Calculated properties

With r2SCAN+U shifted to the HSE06 gap, we obtain for Fe6OF11 in P1 a calculated absorption threshold measured from the band-gap energy of 0.16 eV, an energy at which direct absorption first reaches 10 per micrometre of 3.48 eV, a direct absorption coefficient at 589 nm of 0.12 per μm and an ideal solar cell efficiency η (thickness L = 0.5 μm, direct absorption) of 7.2 %.

Calculations on glassy Sn0.78Al0.22O1.89 with r2SCAN+rVV10 (remark: a learned potential made the glass) yield a Cahill-Pohl minimum thermal conductivity at 300 K of 1.0 W/mK, a Cahill–Pohl κ_min in the high-temperature limit of 1.2 W/mK, a longitudinal elastic wave speed of 5.48 km s⁻¹ and a shear wave velocity of 2.84 km s⁻¹.

With DFT-PBEsol, we obtain for intermetallic TiAgAl in P6_3/mmc an elastic stiffness c33 of 176.6 GPa, an elastic stiffness c44 of 51.06 GPa, a polycrystalline Poisson's ratio ν (Hill average) of 0.290, a vL (polycrystal) of 5.683 km s⁻¹, a polycrystalline shear wave velocity of 3.089 km s⁻¹ and an elastic-constant Debye temperature TD of 405.9 K.

Calculations on Sr2CuRuO6 (strontium copper ruthenium oxide) in I4/m with r2SCAN+U yield a maximum ρλ over the transport axes of 38.7 ×10⁻¹⁶ Ω m² and a spin polarization of the current of 100 %.

Calculations on rhombohedral YOF(0001) on top of tetragonal MnF2(100) with r2SCAN+rVV10 with HSE06 band edges yield a valence band step from MnF2 to YOF of -1.02 eV and a conduction band step from MnF2 to YOF of 0.82 eV.

Calculations on In4BAs3Sb2 in Cm with DFT-r2SCAN yield a volume per atom of 27.4 Å^3/atom.

Calculations on CsTi2Cl7 (cesium titanium chloride) in P2/c (evaluated at temperature T = 300 K) with r2SCAN+U+rVV10 yield a third-order force as a percentage of the second-order force for classical thermal displacements of 21, a percentage contribution of four-phonon processes to the scattering of heat-carrying phonons of 13 and a percent of lattice heat conduction due to interband phonon tunneling of 17.

With r2SCAN with HSE06 band edges, we obtain for a hafnium atom occupying a lutetium lattice site in Lu(SeO3)F in P2_1/m an emission linewidth at 300 K for hole capture by the 0 charge state of 0.87 eV.